{"formula": "orthorhombic ordered Mg0.5Zn0.5S", "sg": "Pna2_1", "case": "P replacing S (P_S)", "xc": "the study of a defect (r2SCAN, along one configuration coordinate)", "room-temperature linewidth of the acceptor emission band [eV]": 0.40, "defect electron-phonon coupling strength (Huang-Rhys S)": 13.0}
{"formula": "tetragonal Cs2PdS8Se4Si5", "sg": "I4/mcm", "case": "P replacing S (P_S)", "xc": "DFT (r2SCAN)", "room-temperature linewidth of the acceptor emission band [eV]": 0.35}